crystal  space group  method  result
Ti5WCu2  I4/mmm  rev-vdW-DF2  volume of the conventional unit cell (16 atoms) 243.5 Å³; volume per atom 15.22 Å³
Sc3WZn2  P4/mmm, #123  PET-OMat-S (machine-learned potential)  volume of the conventional unit cell (6 atoms) 112.8 Å³
Ba2F10Pb2Zn  I4/mmm, #139  r2SCAN meta-GGA  volume of the conventional unit cell 478.8 Å³; number of atoms in the cell 30
half-Heusler AsHfIr  -  r2SCAN meta-GGA  volume of the conventional unit cell 226.8 Å³; number of formula units Z 4
BaSb2Sn2  R-3m, #166  r2SCAN meta-GGA  volume of the conventional unit cell (hexagonal axes, 15 atoms) 521.7 Å³
CaAlSiN3  Cc  optB88-vdW  volume of the conventional unit cell 283.7 Å³; number of atoms in the cell 24
HgPd4Te3  Imm2, #44  r2SCAN meta-GGA  volume of the conventional unit cell (Z = 2) 339.5 Å³
TlZn  Amm2, #38  DFT (PBEsol)  volume of the conventional unit cell 90.08 Å³; number of formula units Z 2
AgSe2Tl  P-31m, #162  BEEF-vdW  volume of the conventional unit cell 737.3 Å³; number of formula units Z 6
Nb4VRu  P4/mmm  optPBE-vdW  volume of the conventional unit cell 100.2 Å³; number of formula units Z 1; volume per atom 16.70 Å³
CaS4Sr3  Cmmm, #65  AM05  volume of the conventional unit cell 415.3 Å³; number of atoms in the cell 16; volume per atom 25.96 Å³
NbO6Sr2Tm  Imm2, #44  r2SCAN meta-GGA  volume of the conventional unit cell (Z = 2) 284.8 Å³; volume per atom 14.24 Å³